PtZrLa (001) surface in P4/nmm, tetragonal by DFT-r2SCAN → H adsorption energy (r2SCAN) -0.55 eV, r²SCAN adsorption energy of CO -2.543 eV, E_ads(H) − E_ads(CO) (r²SCAN) 2.00 eV